Simulation summary

compound & symmetry & functional & result \\
\hline
indium monoselenide & P6$_3$mc & PET-OMat-S+D3(BJ) (machine-learned potential) & conventional cell volume (Z = 8) 470.6 Å³ \\
orthorhombic cobalt ditelluride & - & r2SCAN+rVV10 & cell volume V (Z = 2) 132.0 Å³ \\
Nb$_2$W$_3$ & C2/m & PET-MAD-S 1.6 (machine-learned potential) & unit cell volume 167.4 Å³; number of formula units Z 2 \\
FeMnPtAu5 & Pmm2 & HSE06 & cell volume V 134.0 Å³; number of formula units Z 1 \\